## chalcopyrite LiInTe2 (I-42d), gap: G0W0, wavelength: 248, period: 100, width: 30, height: 150
r2SCAN+rVV10 with the gap of G0W0 from r2SCAN, with independent particles results
index of refraction of the film at 248 nm: 2.74
k_film(248 nm): 1.46